{"compound": "ZrIr2Pt", "space_group": "P4/mmm", "method": "LAK", "volume per atom [A^3/atom]": 16}